DFT results

LiGaF₃ in P1̄, No. 2 | PBEsol, harmonic | lowest Γ-point optical phonon frequency (PBEsol, negative if imaginary): 65 1/cm | ω_max(Γ) (PBEsol, no NAC): 586 1/cm | lowest cell-doubling zone-boundary phonon frequency from PBEsol (imaginary frequencies given as negative): 24 1/cm | PBEsol minimum phonon frequency ω_min (negative if imaginary, otherwise set to 0): 0 1/cm | upper edge of the PBEsol phonon spectrum: 619 1/cm | ⟨ωph⟩ from PBEsol: 277 1/cm